Computed values

hexagonal Ba$_3$Ru$_2$CrO$_9$ in #194
functional: PBE+U
volume of the conventional unit cell (30 atoms): 405.3 Å³
volume per atom: 13.51 Å³

Sr2CaTi3O9 in P4/mmm
functional: r2SCAN+D3(BJ)-ATM
volume of the conventional unit cell: 175.3 Å³
number of atoms in the cell: 15

hexagonal Li$_3$V$_2$Sb$_4$ in #194
functional: r2SCAN meta-GGA
volume of the conventional unit cell: 363.2 Å³
number of atoms in the cell: 18

alpha-quartz GeO2 in P3221
functional: r2SCAN meta-GGA
volume of the conventional unit cell: 122.4 Å³
number of atoms in the cell: 9
volume per atom: 13.60 Å³

Sm3NbO7 in Ama2
functional: r2SCAN meta-GGA
volume of the conventional unit cell: 619.1 Å³
number of atoms in the cell: 44

cubic NiCuAl in #216
functional: r2SCAN meta-GGA
volume of the conventional unit cell: 168.5 Å³
number of atoms in the cell: 12
volume per atom: 14.04 Å³

Al12P6As3BiSb2 in P1
functional: DFT (PBEsol)
volume of the conventional unit cell (Z = 1): 557.4 Å³
volume per atom: 23.22 Å³

tetragonal Cs$_2$PbSnBr$_6$ in #83
functional: DFT (PBEsol)
volume of the conventional unit cell: 385.3 Å³
number of formula units Z: 1
volume per atom: 38.53 Å³

La2HFCl4 in C2/m
functional: HSE06+D3
volume of the conventional unit cell: 765.6 Å³
number of atoms in the cell: 32

Al2SiO2N2 in Pm
functional: r2SCAN meta-GGA
volume of the conventional unit cell (Z = 2): 156.5 Å³

Ca4GdO(BO3)3 in Cm
functional: r2SCAN meta-GGA
volume of the conventional unit cell: 450.0 Å³
number of formula units Z: 2

fcc titanium
functional: DFT-LDA
volume of the conventional unit cell: 64.14 Å³
number of atoms in the cell: 4